First-principles data

At the GGA-PBEsol level, GeIn₂MgN₄ (I4̄2m) ((100) biaxial strain, ε = -1%) shows a lowest optical phonon at the zone centre (negative if imaginary) of 138.7 cm⁻¹. According to DFT-LDA, Pb₂C (lead carbide) (I4̄m2) has a lowest optical phonon at the zone centre (negative if imaginary) of 24.82 cm⁻¹. According to GGA-PBEsol, CuGeSbTe (R3m) (constrained to the CuGeAsTe lattice) has a lowest optical phonon at the zone centre (negative if imaginary) of 26.19 cm⁻¹. According to GGA-PBEsol, AlBP₂ (P3m1) (+1.5% [11̄00] uniaxial strain) has a lowest optical phonon at the zone centre (negative if imaginary) of 118.9 cm⁻¹, a mean lattice thermal conductivity at 300 K of 50.24 W/(m K), a lattice thermal conductivity across the c axis at 300 K of 52.31 W/(m K), a lattice thermal conductivity along the c axis at 300 K of 46.08 W/(m K) and a mean lattice thermal conductivity at 300 K with a single isotope of each element of 50.90 W/(m K). According to HSE06+D3(BJ), Br₂I₂MnPb (C2/m) (constrained to the PbCdBr₂I₂ lattice) has a lowest optical phonon at the zone centre (negative if imaginary) of 39.66 cm⁻¹. According to rVV10, ordered Sn₀.₂₅Ge₀.₇₅O (P1) (+2.25% biaxial strain in (001), no Poisson relaxation) has a lowest optical phonon at the zone centre (negative if imaginary) of 83.75 cm⁻¹. According to MACE-MPA-0 (machine-learned potential), K2BaTa2O7 (I4/mmm) (at 8 GPa) has a lowest optical phonon at the zone centre (negative if imaginary) of 69.43 cm⁻¹. According to r²SCAN, InAl2N3 (P3m1) has a lowest optical phonon at the zone centre (negative if imaginary) of 112.0 cm⁻¹, a mean lattice thermal conductivity at 300 K of 82.39 W/(m K), a lattice thermal conductivity across the c axis at 300 K of 101.5 W/(m K), a lattice thermal conductivity along the c axis at 300 K of 44.15 W/(m K) and a mean lattice thermal conductivity at 300 K with a single isotope of each element of 82.90 W/(m K). At the GFN1-xTB (tight binding) level, hcp Ti (+2.4% biaxial strain in (101̄0), no Poisson relaxation) shows a lowest optical phonon at the zone centre (negative if imaginary) of 144.0 cm⁻¹. At the GGA-PBEsol level, ordered Ta₀.₅Nb₀.₅V₂ (F4̄3m) (constrained to the ZrNbV₄ lattice) shows a lowest optical phonon at the zone centre (negative if imaginary) of 150.4 cm⁻¹. At the r²SCAN level, intermetallic CuSn₄ (Ccce) (ε = +2% along [010], all other strain components zero) shows a lowest optical phonon at the zone centre (negative if imaginary) of 24.62 cm⁻¹. According to MACE-MPA-0 (machine-learned potential), dreyerite (BiO₄V) (ε = +1.6% along [100], all other strain components zero) has a lowest optical phonon at the zone centre (negative if imaginary) of 48.87 cm⁻¹. At the GGA-PBEsol level, intermetallic ZrVAl₂ (P4/mmm) shows a lowest optical phonon at the zone centre (negative if imaginary) of 109.7 cm⁻¹, a resistivity from phonons at 300 K (in the basal plane) of 27.18 μΩ cm, a resistivity from phonons at 300 K (along c) of 33.87 μΩ cm, an electron-phonon coupling constant λ of 0.726 and an electrons' mean free path at 300 K of 4.711 nm. According to GGA-PBEsol, intermetallic Ti₂W₃Ni (C2) has a lowest optical phonon at the zone centre (negative if imaginary) of 52.87 cm⁻¹. At the Stillinger-Weber (force field) level, ordered ZnS₀.₂₅Se₀.₇₅ (P3m1) (at p = 3 GPa) shows a lowest optical phonon at the zone centre (negative if imaginary) of 57.14 cm⁻¹. At the SOGGA level, ZnPbF₆ (zinc lead fluoride) (R3̄) (+3% [11̄00] uniaxial strain) shows a lowest optical phonon at the zone centre (negative if imaginary) of 108.3 cm⁻¹.